* La2YP3 (P-3m1): r2SCAN+rVV10 heat of formation -1.83 eV/atom
* CaIrO₄ (P2₁): DFT (r2SCAN) heat of formation -1.59 eV/atom
* WV₃S₂Se₆ (P3m1): hybrid DFT (HSE06) (remark: doubtful: it includes the strain energy of another functional's geometry) heat of formation -0.85 eV/atom
* Au₃CuIn₂ (P3m1): SevenNet-0 (machine-learned potential) (remark: doubtful: it relaxed to a cell whose proportions differ from the given one's by over 8%) heat of formation 0.00 eV/atom
* K₂Sr₂PuO₆ (C2/m): DFT (r2SCAN) heat of formation -2.63 eV/atom
* Sn6SiGe3 (R3m): DFT (PBEsol) heat of formation 0.06 eV/atom
* NaAc₂PaSe₆ (R3): r2SCAN+rVV10 heat of formation -1.90 eV/atom
* Ti4Pt4AlInSb2 (I-4): revTPSS (remark: doubtful: it includes the strain energy of another functional's geometry) heat of formation -0.76 eV/atom
* Sc₂IrGa (P4/mmm): DFT (r2SCAN) heat of formation -0.89 eV/atom
* Na₃PaHf₂Se₆ (C2/m): DFT (r2SCAN) heat of formation -1.46 eV/atom
* Sc₃Ru₂Tl (P4/mmm): PBEsol+SOC (remark: doubtful: it includes the strain energy of another functional's geometry) heat of formation -0.52 eV/atom
* Cs₂KVI₆ (C2/m): r2SCAN+U+rVV10 heat of formation -1.27 eV/atom